r2SCAN meta-GGA predicts that InNi4Sc (space group Cmmm) has a calculated E_gap of 0.00 eV.
optB86b-vdW gives InAl3Te4 (space group I-42m) a calculated E_gap of 0.00 eV.
HSE06 hybrid DFT gives AgBaAs (space group P-6m2) a calculated E_gap of 0.33 eV.
WC predicts that Ru2MoMg (space group P4/mmm) has a calculated E_gap of 0.00 eV.